Calculated properties

CuZrF<sub>6</sub> (No. 148); r2SCAN+D3(BJ); unit cell volume (hexagonal axes, Z = 3) 321.6 Å³
SiSe<sub>2</sub> (No. 164); PBE+D3(BJ); unit cell volume 62.80 Å³; number of atoms in the cell 3; volume per atom 20.93 Å³
Si<sub>3</sub>Sb<sub>4</sub> (No. 176); BEEF-vdW; unit cell volume (14 atoms) 467.5 Å³
Hg<sub>3</sub>Zn<sub>3</sub>Se<sub>2</sub>S<sub>2</sub>Te<sub>2</sub> (No. 8); DFT (r2SCAN); unit cell volume (Z = 2) 642.1 Å³; volume per atom 26.76 Å³